DFT results

r2SCAN with HSE06's shift run on glassy Si0.86B0.14O1.93 (remark: a learned potential made the glass) finished: calculated optical band gap (Tauc) = 8.401 eV, RI at 633 nm = 1.460
r2SCAN with HSE06's shift run on glassy Ta0.72Hf0.15Zr0.13O2.36 (remark: a learned potential made the glass) finished: calculated optical band gap (Tauc) = 4.792 eV, RI at 633 nm = 2.093
r2SCAN with HSE06's shift run on amorphous Hf51Ta49 oxide (remark: a learned potential made the glass) finished: calculated optical band gap (Tauc) = 4.729 eV, RI at 633 nm = 2.135
r2SCAN with HSE06's shift run on glassy Zr0.7Ti0.3O2 (remark: a learned potential made the glass) finished: calculated optical band gap (Tauc) = 4.361 eV, RI at 633 nm = 2.269
r2SCAN with HSE06's shift run on amorphous Zr57Hf43 oxide (remark: a learned potential made the glass) finished: calculated optical band gap (Tauc) = 5.127 eV, RI at 633 nm = 2.168
r2SCAN with HSE06's shift run on glassy SiAlOxNy (Si:Al = 91:9, O:N = 19:81) (remark: a learned potential made the glass) finished: calculated optical band gap (Tauc) = 4.947 eV, RI at 633 nm = 1.949
r2SCAN with HSE06's shift run on glassy LaHfAlZrOxNy (La:Hf:Al:Zr = 29:26:24:21, O:N = 94:6) (remark: a learned potential made the glass) finished: calculated optical band gap (Tauc) = 4.421 eV, RI at 633 nm = 2.052
r2SCAN with HSE06's shift run on glassy P11Se82Si7 (remark: a learned potential made the glass; this method failed a lab check: Tauc gap, between like materials) finished: calculated optical band gap (Tauc) = 1.593 eV
r2SCAN with HSE06's shift run on glassy Y0.5Hf0.3Al0.2O1.65 (remark: a learned potential made the glass) finished: calculated optical band gap (Tauc) = 5.58 eV, RI at 633 nm = 1.982
r2SCAN with HSE06's shift run on amorphous In83W17 oxide (remark: a learned potential made the glass) finished: calculated optical band gap (Tauc) = 3.120 eV, RI at 633 nm = 2.118
r2SCAN with HSE06's shift run on glassy SiBOxNy (Si:B = 91:9, O:N = 49:51) (remark: a learned potential made the glass) finished: calculated optical band gap (Tauc) = 5.161 eV, RI at 633 nm = 1.721
r2SCAN with HSE06's shift run on glassy As48Se52 (remark: a learned potential made the glass; this method failed a lab check: Tauc gap, between like materials) finished: calculated optical band gap (Tauc) = 1.396 eV
r2SCAN with HSE06's shift run on glassy Ge20Se29Te51 (remark: a learned potential made the glass; this method failed a lab check: Tauc gap, between like materials) finished: calculated optical band gap (Tauc) = 0.837 eV
r2SCAN with HSE06's shift run on amorphous Ta48Te52 oxide (remark: a learned potential made the glass) finished: calculated optical band gap (Tauc) = 3.881 eV, RI at 633 nm = 2.157
r2SCAN with HSE06's shift run on amorphous Al52Hf32Si16 oxynitride with 10% N (remark: a learned potential made the glass) finished: calculated optical band gap (Tauc) = 5.018 eV, RI at 633 nm = 1.859
r2SCAN with HSE06's shift run on glassy Ta0.67Ba0.33O2.005 (remark: a learned potential made the glass) finished: calculated optical band gap (Tauc) = 4.981 eV, RI at 633 nm = 1.939
r2SCAN with HSE06's shift run on glassy Hf0.68Te0.32O2 (remark: a learned potential made the glass) finished: calculated optical band gap (Tauc) = 4.147 eV, RI at 633 nm = 2.059
r2SCAN with HSE06's shift run on glassy Ga29Ge26Te45 (remark: a learned potential made the glass; this method failed a lab check: Tauc gap, between like materials) finished: calculated optical band gap (Tauc) = 0.742 eV
r2SCAN with HSE06's shift run on amorphous Si94Al6 oxynitride with 76% N (remark: a learned potential made the glass) finished: calculated optical band gap (Tauc) = 4.965 eV, RI at 633 nm = 1.922
r2SCAN with HSE06's shift run on glassy Ge30S18Se52 (remark: a learned potential made the glass; this method failed a lab check: Tauc gap, between like materials) finished: calculated optical band gap (Tauc) = 1.716 eV
r2SCAN with HSE06's shift run on glassy Sb32Te68 (remark: a learned potential made the glass; this method failed a lab check: Tauc gap, between like materials) finished: calculated optical band gap (Tauc) = 0.608 eV
r2SCAN with HSE06's shift run on glassy LaZrOxNy (La:Zr = 53:47, O:N = 75:25) (remark: a learned potential made the glass) finished: calculated optical band gap (Tauc) = 3.431 eV, RI at 633 nm = 2.304
r2SCAN with HSE06's shift run on amorphous Ta51Ti31Al18 oxide (remark: a learned potential made the glass) finished: calculated optical band gap (Tauc) = 4.440 eV, RI at 633 nm = 2.102
r2SCAN with HSE06's shift run on amorphous Al58Y30Hf12 oxynitride with 24% N (remark: a learned potential made the glass) finished: calculated optical band gap (Tauc) = 4.519 eV, RI at 633 nm = 1.953